AlN (space group F-43m) | PBE | unit cell volume 85.32 Å³ | number of formula units Z 4
cubic Li3Bi (space group Fm-3m) | PBE | volume of the unit cell 312.1 Å³ | number of atoms in the cell 16 | volume per atom 19.50 Å³
Ru2NiAl3 (space group Pmmm) | PET-OMat-S (machine-learned potential) | unit cell volume 156.8 Å³ | number of formula units Z 2
NaFeS2 (space group Pna21) | r2SCAN | unit-cell volume 368.2 Å³ | number of formula units Z 4
Mg4SnSb (space group P4/mmm) | r2SCAN | cell volume V 157.3 Å³ | number of formula units Z 1
RbAlP2O6F2 (space group P-3m1) | r2SCAN | unit cell volume (Z = 1) 170.2 Å³ | volume per atom 14.18 Å³
InSBr (space group P21/c) | r2SCAN | unit cell volume (Z = 4) 339.8 Å³
KLiSi2O5 (space group Cm) | r2SCAN | unit cell volume (18 atoms) 240.8 Å³ | volume per atom 13.38 Å³